r2SCAN meta-GGA gives NbMnPt6 (P4/mmm) a niobium electric field gradient (Vzz) of -0.14 ×10²¹ V/m², a Nb quadrupolar asymmetry parameter ηQ of 0.00, an absolute value of eQV_zz/h at the niobium nucleus of 1.06 MHz, a max. NQR freq. (Nb) of 0.176 MHz, a manganese electric field gradient (Vzz) of 0.99 ×10²¹ V/m² and a Mn quadrupolar asymmetry parameter ηQ of 0.00.